crystal  symmetry  functional  energy offset between the first and second valence bands [eV]
Ag₂Bi₂O₂SSe  P4mm  r²SCAN  0.60
BBiCaF₁₀  P2₁/c  r²SCAN  0.00
Br₆SmSrTl  P3̄1c  r2SCAN+rVV10  0.37
BiCd₂K₃O₆  C2/m  r²SCAN  0.00
C₉H₁₂N₂O₃S  P1̄  r2SCAN+rVV10  0.06
CaH₂O₁₂P₄  P2₁/c  r²SCAN  0.00
Ba₂Ca₂P₂Se  I4/mmm  r2SCAN+rVV10  0.19
Rb4Pr3BiS8  R-3m  r2SCAN+rVV10  0.22
O₁₁P₂Te₃  P2₁/c  r²SCAN  0.00
Ba₂CaCrN₄  Pmmn  r²SCAN  0.24
CsGe  I4₁/acd  r²SCAN  0.08
CsRbAuH3  P63/mmc  r²SCAN  0.24